Computed values

Ir₆WTi (space group P4/mmm, No. 123) by r2SCAN meta-GGA => ρλ product along the least favorable axis 14.1 ×10⁻¹⁶ Ω m²
ZnCdSi₂O₆ (space group P3m1, No. 156) by r2SCAN meta-GGA => me* 0.26 m_e
SnPbBaO₄ (space group Cmc2₁, No. 36) by HSE06 hybrid DFT => calculated bandgap energy 4.08 eV
Zr2N2S (space group P63/mmc) by r2SCAN meta-GGA => n-type DOS effective mass 0.75 m_e, NC (300 K) 1.6e+19 cm^-3, energy separation between the two lowest conduction bands 0.38 eV, hole effective mass 0.51 m_e, mdh* 0.50 m_e, NV (300 K) 8.8e+18 cm^-3
V₃HfC (space group Pnma, No. 62) by r2SCAN meta-GGA => calculated bandgap energy 0.00 eV
TiO₂(110) (P4₂/mnm) on a ScVO₄(101) substrate, lattice match 3 by r2SCAN+rVV10 => work of separation W_sep 0.745 J/m², minimum distance across the interface d_min 1.91 Å, interface dipole 0.745 eV
dicobalt silicate (space group Fd-3m, No. 227) by r2SCAN meta-GGA => density 5.18 g cm⁻³, cohesive energy (E_coh) 5.53 eV/atom; vs experiment: density = 5.173 g/cm³ (γ (spinel), 296 K, X-ray diffraction)
RbSnS3 (space group P-1) by r2SCAN+rVV10 => dNN(S–S) 2.10 Å, dNN(Sn–S) 2.41 Å, dNN(Rb–S) 3.35 Å
AgGeP (space group R3m, No. 160), in the unit cell of AuGeP by BEEF-vdW (remark: without LO-TO splitting) => highest-frequency Γ mode without LO–TO splitting 423 1/cm
Zr3C2 (space group P-3m1), -0.75% biaxial strain in the (11-20) plane by HSE06 hybrid DFT => lowest ω_opt(Γ) (< 0 if imaginary) 122.7 1/cm
YbRb₂Br₄ (space group I4/mmm, No. 139) by r2SCAN+rVV10 shifted to the HSE06 gap => refractive index at 589 nm (E ⊥ c) 1.70, index of refraction for c-polarized light (589 nm) 1.67
HfKS₂F (space group P2₁/m, No. 11), N-on-S substitution (N(S)), crystallographic site 2e, x/a = 0.68, y/b = 0.25, z/c = 0.97 by r2SCAN with HSE06 band edges (remark: further charges may be stable) => E_ZPL (electron capture, initial charge 0) 2.16 eV, structural relaxation energy after a defect of charge 0 captures an electron 1.01 eV, average phonon energy ⟨ħω⟩ for electron trapping at a defect of charge 0 27 meV, HR factor S, lower limit (e⁻ capture, charge state 0) 38.0, classical electron capture barrier for charge state 0 0.32 eV, emission peak energy for radiative electron capture in charge state 0 1.14 eV